compound & symmetry & method & result \\
\hline
Sr3SnSe4 & Pmm2 & r²SCAN+rVV10 shifted to the HSE06 gap & n$_a$(589 nm) 3.25; index of refraction along b at a wavelength of 589 nm 2.78; index of refraction along c at a wavelength of 589 nm 3.16 \\
Cu$_2$La$_8$Pt & C2/m, monoclinic & r2SCAN & La 5d partial density of states at the Fermi level per eV per La atom 0.88; La 4f partial density of states at the Fermi level per eV per La atom 0.11; Pt 5d partial density of states at the Fermi level per eV per Pt atom 0.19; Cu 3d partial density of states at the Fermi level per eV per Cu atom 0.092 \\